## Sc3Ti5N8 in R-3m
r²SCAN results
vibrational contribution to the free energy at 50 K: 73 meV per atom
vibrational contribution to the free energy at 100 K: 73 meV per atom
vibrational contribution to the free energy at 200 K: 68 meV per atom
vibrational contribution to the free energy at 298 K: 56 meV per atom
vibrational contribution to the free energy at 600 K: -15 meV per atom
vibrational contribution to the free energy at 1000 K: -164 meV per atom

## NdSbOSe2 in P4/nmm, no. 129
r2SCAN+rVV10 results
atomic volume: 23 A^3/atom

## BiCuOTe in P4/nmm, no. 129
HSE06 + spin-orbit coupling results
relaxation-time-normalized electrical conductivity of the undoped crystal parallel to the a axis at room temperature: 0.063 ×10¹⁸ per Ω m s
relaxation-time-normalized electrical conductivity of the undoped crystal parallel to the a axis at 600 K: 1.8 ×10¹⁸ per Ω m s
relaxation-time-normalized electrical conductivity of the undoped crystal parallel to the a axis at 900 K: 7.0 ×10¹⁸ per Ω m s
undoped electrical conductivity over relaxation time along the c axis at room temperature: 0.021 ×10¹⁸ per Ω m s
undoped electrical conductivity over relaxation time along the c axis at 600 K: 0.68 ×10¹⁸ per Ω m s
undoped electrical conductivity over relaxation time along the c axis at 900 K: 2.8 ×10¹⁸ per Ω m s

## Na4WSe4S in P21, no. 4
r²SCAN results
enthalpy of formation: -1.0 eV per atom